Computed values

LaC₆N₉ (space group Cmcm, No. 63) by r2SCAN → ε(0) 6
langasite-type Ba₃Ga₂Ge₄O₁₄, mobile electrons by r2SCAN + SOC → highest power factor normalised by the relaxation time at room temperature 2.5 ×10¹⁰ W/(m K² s), highest power factor normalised by the relaxation time at 600 K 6.9 ×10¹⁰ W/(m K² s), highest power factor normalised by the relaxation time at 900 K 13 ×10¹⁰ W/(m K² s)
VPd₆Pt₂ (space group Fmmm, No. 69) by r2SCAN → shortest Pd–Pt bond length 2.67 Å, shortest V–Pt bond length 2.68 Å
Mg6In2C (space group P4/mmm) by HSE06 → B0 52 GPa
Cu₂ScGaO₄ (space group P3̄m1, No. 164), evaluated at temperature T = 600 K by r2SCAN → lattice thermal conductivity along the a axis within a single 100 nm grain 4.9 W/m·K, κL ∥ b (within one 100 nm grain) 4.9 W/m·K, lattice thermal conductivity κL of an individual 100 nm crystallite along the c axis 6.9 W/m·K
NbNi₅Cu₂ (space group I4/mmm, No. 139) by r2SCAN → lightness (L*) 84, CIE a* 0.00, b* 2, C* value in CIELAB color space 2
Sr on InP(001) by r2SCAN with HSE06 band edges (remark: this method failed a lab check: a barrier's change between two contacts on one III–V crystal; this method failed a lab check: a barrier's change between two nitrides or other such compounds on Si or Ge) → φBn 0.01 eV, φBp 1.32 eV
film of cubic CoSi (100) on orthorhombic BiF₃ (100), fit 2 by r2SCAN+rVV10 (remark: this method failed a lab check: work of separation) → work of separation 0.798 J/m2
YBiO4 (space group P21/c), electrons by r2SCAN + SOC → Seebeck coefficient (1e+18 cm⁻³ doping, 900 K) -545 μV/K, Seebeck coefficient (1e+19 cm⁻³ doping, 900 K) -349 μV/K, Seebeck coefficient (1e+20 cm⁻³ doping, 900 K) -170 μV/K, Seebeck coefficient (1e+21 cm⁻³ doping, 900 K) -60 μV/K
CaRu₂Ge₂ (space group Fddd, No. 70) by r2SCAN → electric field gradient (EFG) Vzz at calcium nuclei -2.46 ×10²¹ V/m², quadrupole asymmetry parameter for calcium 0.99, Ca quadrupolar coupling constant CQ (absolute value) 2.42 MHz, highest Ca NQR frequency 0.465 MHz, electric field gradient (EFG) Vzz at ruthenium nuclei 9.19 ×10²¹ V/m², quadrupole asymmetry parameter for ruthenium 0.01
KLiSn₂Te₃ (space group P6₃mc, No. 186) by HSEsol → net magnetization 0.0 μB/atom
Ag(NO₃)₂ (space group C2/c, No. 15) by r2SCAN+rVV10 → distance to the convex hull 52 meV atom⁻¹, cohesive energy Ec 3.56 eV atom⁻¹, density 3.16 g/cm^3
ordered Ga₀.₅Al₀.₅P₀.₅Sb₀.₅ (space group Cm, No. 8) by mBEEF → calculated band-gap energy 0.7 eV
Na₈HfP₄ (space group Fd3̄m, No. 227) by HSE06 → calculated band-gap energy 2.1 eV
GdInSe2 (space group R-3m) by r2SCAN → B0 40 GPa
interface between Ni (111) and polar orthorhombic hafnia-structured ZrO₂ (100) by r2SCAN+rVV10 (remark: this method failed a lab check: a work of adhesion's change between two substrates) → work of separation 1.47 J/m2, interfacial work of adhesion (bounded above by 2γ of the metal) 1.47 J/m2, contact angle 114 deg; vs experiment: Ni on ZrO2: work of adhesion = 0.9 J/m² (liquid metal)
HfCuSi₂ (space group P4/nmm, No. 129), (112) surface plane by r2SCAN → E_surf 1.8 J/m2
Cs₃Ce₂AgSe₆ (space group C2/m, No. 12) by r2SCAN+rVV10 → hole effective mass along [101̄] 0.92 mₑ, effective mass of holes in the b direction 9.1 mₑ, effective mass of holes in a direction inclined at 9° to [101] 15 mₑ
layered perovskite BaLa₂In₂O₇ by r2SCAN → B0 135 GPa
valentinite (Sb₂O₃) by r2SCAN → distance to the convex hull 0.0 meV atom⁻¹, cohesive energy Ec 4.13 eV atom⁻¹, density 5.66 g/cm^3, ΔHf (incl. SOC) -1.389 eV atom⁻¹; vs experiment: density = 5.67 g/cm³ (valentinite, listed as specific gravity), formation enthalpy = -708.6 kJ/mol (valentinite, 298.15 K); Sb2O3 (phase not stated): cohesive energy = 4.14 eV per atom (heats of formation)
Ca2SnTe3 (space group P-3m1) by r2SCAN+rVV10 → elastic modulus c11 74.9 GPa, elastic modulus c12 20.9 GPa, elastic modulus c13 31.2 GPa, elastic modulus c33 69.0 GPa, elastic modulus c44 37.7 GPa, elastic modulus c14 13.7 GPa
LiYbAlF₆ (space group P3̄1c, No. 163) by r2SCAN shifted to the HSE06 gap → direct absorption onset at α = 1 μm⁻¹ 5.00 eV, calculated E_onset − Eg 2.04 eV, direct absorption onset at α = 10 μm⁻¹ 5.74 eV, 589 nm absorption coefficient due to k-conserving transitions 0.00 per μm, ideal solar cell efficiency η (thickness L = 0.5 μm, direct absorption) 0.4 %
film of hexagonal Mg (101̄0) on trigonal BaSb₂O₆ (101̄1) by r2SCAN+rVV10 → minimum interfacial distance 1.93 Å, interfacial dipole energy -0.119 eV
Cu₂MgSiTeSe₃ (space group Cm, No. 8), Al(Si), in the growth regime where the defect forms most readily by r2SCAN with HSE06 band edges → defect formation energy E^f for a mid-gap Fermi level 0.10 eV